First-principles data

Within r2SCAN+U, Mn2CrV3(PO4)6 (P1) is found to have a K/μ of 2.37, a compressional wave velocity of 8.18 km/s, a transverse speed of sound of 4.25 km/s, an average speed of sound of 4.76 km/s, a Debye temperature θD of 617 K and a glass limit of κ_lat of 1.8 W/m-K. MnHfAs2 (P-3m1, no. 164) was studied in r²SCAN (remark: metallic, and in good metals electrons carry most of the heat), where its K/μ equals 1.48, its compressional wave velocity equals 4.49 km/s, its transverse speed of sound equals 2.68 km/s, its average speed of sound equals 2.96 km/s, its Debye temperature θD equals 331 K and its glass limit of κ_lat equals 0.77 W/m-K. BaAsF5 (Pbcm) was studied in r²SCAN, where its K/μ equals 1.54, its compressional wave velocity equals 3.38 km/s, its transverse speed of sound equals 1.99 km/s, its average speed of sound equals 2.21 km/s, its Debye temperature θD equals 256 K and its glass limit of κ_lat equals 0.62 W/m-K. Li2IrCl6 (R-3) was studied in r2SCAN+rVV10, where its K/μ equals 1.72, its compressional wave velocity equals 3.06 km/s, its transverse speed of sound equals 1.75 km/s, its average speed of sound equals 1.95 km/s, its Debye temperature θD equals 212 K and its glass limit of κ_lat equals 0.49 W/m-K. Within r²SCAN, Pt2PdSb (P4/mmm) (remark: metallic, and in good metals electrons carry most of the heat) is found to have a K/μ of 10.4, a compressional wave velocity of 3.73 km/s, a transverse speed of sound of 1.09 km/s, an average speed of sound of 1.24 km/s, a Debye temperature θD of 145 K and a glass limit of κ_lat of 0.51 W/m-K. Within r2SCAN+U, CoAg3F6 (P2_1/c, no. 14) is found to have a K/μ of 7.07, a compressional wave velocity of 3.52 km/s, a transverse speed of sound of 1.21 km/s, an average speed of sound of 1.38 km/s, a Debye temperature θD of 172 K and a glass limit of κ_lat of 0.58 W/m-K. Nb3PrO9 (P2_1/c, no. 14) was studied in r²SCAN, where its K/μ equals 1.74, its compressional wave velocity equals 6.46 km/s, its transverse speed of sound equals 3.69 km/s, its average speed of sound equals 4.10 km/s, its Debye temperature θD equals 519 K and its glass limit of κ_lat equals 1.4 W/m-K. Within r²SCAN, In8AgMg2 (P4/mmm, no. 123) (remark: metallic, and in good metals electrons carry most of the heat) is found to have a K/μ of 6.52, a compressional wave velocity of 2.90 km/s, a transverse speed of sound of 1.03 km/s, an average speed of sound of 1.17 km/s, a Debye temperature θD of 121 K and a glass limit of κ_lat of 0.33 W/m-K. Ga2Pt2NiFeTi2 (P-4m2, no. 115) was studied in r²SCAN (remark: metallic, and in good metals electrons carry most of the heat), where its K/μ equals 4.18, its compressional wave velocity equals 4.75 km/s, its transverse speed of sound equals 2.02 km/s, its average speed of sound equals 2.29 km/s, its Debye temperature θD equals 283 K and its glass limit of κ_lat equals 0.84 W/m-K. TaPdPt2 (Pmmn) was studied in r²SCAN (remark: metallic, and in good metals electrons carry most of the heat), where its K/μ equals 2.76, its compressional wave velocity equals 4.66 km/s, its transverse speed of sound equals 2.31 km/s, its average speed of sound equals 2.59 km/s, its Debye temperature θD equals 309 K and its glass limit of κ_lat equals 0.83 W/m-K. Within r²SCAN, Zn2B2O5 (P-1, no. 2) is found to have a K/μ of 3.04, a compressional wave velocity of 6.63 km/s, a transverse speed of sound of 3.17 km/s, an average speed of sound of 3.56 km/s, a Debye temperature θD of 499 K and a glass limit of κ_lat of 1.6 W/m-K. Within r²SCAN, Ba3SrPa2O9 (C2) is found to have a K/μ of 2.33, a compressional wave velocity of 4.81 km/s, a transverse speed of sound of 2.51 km/s, an average speed of sound of 2.81 km/s, a Debye temperature θD of 321 K and a glass limit of κ_lat of 0.81 W/m-K. Within r2SCAN+rVV10, La2S3 (Ia-3, no. 206) is found to have a K/μ of 3.18, a compressional wave velocity of 4.56 km/s, a transverse speed of sound of 2.15 km/s, an average speed of sound of 2.42 km/s, a Debye temperature θD of 231 K and a glass limit of κ_lat of 0.51 W/m-K. Measurements on La2S3 (γ, Th3P4-defect structure, I-43d) find a Debye temperature of 320 K. PbLi3KO4 (P-1, no. 2) was studied in r²SCAN, where its K/μ equals 1.85, its compressional wave velocity equals 4.83 km/s, its transverse speed of sound equals 2.71 km/s, its average speed of sound equals 3.02 km/s, its Debye temperature θD equals 389 K and its glass limit of κ_lat equals 1.1 W/m-K. Al2Ru3Pr5 (I2_13, no. 199) was studied in r²SCAN (remark: metallic, and in good metals electrons carry most of the heat), where its K/μ equals 2.49, its compressional wave velocity equals 4.05 km/s, its transverse speed of sound equals 2.07 km/s, its average speed of sound equals 2.32 km/s, its Debye temperature θD equals 238 K and its glass limit of κ_lat equals 0.54 W/m-K. FeO7S (P-1, no. 2) was studied in r2SCAN+rVV10 (remark: metallic, and in good metals electrons carry most of the heat), where its K/μ equals 1.39, its compressional wave velocity equals 3.65 km/s, its transverse speed of sound equals 2.21 km/s, its average speed of sound equals 2.44 km/s, its Debye temperature θD equals 309 K and its glass limit of κ_lat equals 0.81 W/m-K. SnPt2Pd4 (C2/m, no. 12) was studied in r²SCAN (remark: metallic, and in good metals electrons carry most of the heat), where its K/μ equals 3.73, its compressional wave velocity equals 4.36 km/s, its transverse speed of sound equals 1.94 km/s, its average speed of sound equals 2.18 km/s, its Debye temperature θD equals 260 K and its glass limit of κ_lat equals 0.73 W/m-K. Pd4FeNb (Cmmm, no. 65) was studied in r²SCAN (remark: metallic, and in good metals electrons carry most of the heat), where its K/μ equals 2.64, its compressional wave velocity equals 5.04 km/s, its transverse speed of sound equals 2.53 km/s, its average speed of sound equals 2.84 km/s, its Debye temperature θD equals 343 K and its glass limit of κ_lat equals 0.93 W/m-K. Within r2SCAN+rVV10, SnAu2Cs2S4 (Fddd, no. 70) is found to have a K/μ of 2.22, a compressional wave velocity of 2.36 km/s, a transverse speed of sound of 1.25 km/s, an average speed of sound of 1.40 km/s, a Debye temperature θD of 135 K and a glass limit of κ_lat of 0.28 W/m-K. Rb4U3O16As2 (P2_1/m, no. 11) was studied in r²SCAN, where its K/μ equals 1.71, its compressional wave velocity equals 3.67 km/s, its transverse speed of sound equals 2.10 km/s, its average speed of sound equals 2.34 km/s, its Debye temperature θD equals 269 K and its glass limit of κ_lat equals 0.65 W/m-K. Within r²SCAN, TlBiP2S6 (P21) is found to have a K/μ of 1.87, a compressional wave velocity of 2.63 km/s, a transverse speed of sound of 1.47 km/s, an average speed of sound of 1.64 km/s, a Debye temperature θD of 167 K and a glass limit of κ_lat of 0.36 W/m-K. GaCuSc2 (P4/mmm, no. 123) was studied in r²SCAN (remark: metallic, and in good metals electrons carry most of the heat), where its K/μ equals 1.80, its compressional wave velocity equals 5.53 km/s, its transverse speed of sound equals 3.12 km/s, its average speed of sound equals 3.47 km/s, its Debye temperature θD equals 395 K and its glass limit of κ_lat equals 0.96 W/m-K. SnCaTe2 (P4/mmm, no. 123) was studied in r2SCAN+rVV10, where its K/μ equals 1.69, its compressional wave velocity equals 3.85 km/s, its transverse speed of sound equals 2.21 km/s, its average speed of sound equals 2.46 km/s, its Debye temperature θD equals 230 K and its glass limit of κ_lat equals 0.46 W/m-K. AlRh4Ti2Y (R-3m, no. 166) was studied in r²SCAN (remark: metallic, and in good metals electrons carry most of the heat), where its K/μ equals 5.11, its compressional wave velocity equals 4.55 km/s, its transverse speed of sound equals 1.79 km/s, its average speed of sound equals 2.03 km/s, its Debye temperature θD equals 240 K and its glass limit of κ_lat equals 0.71 W/m-K.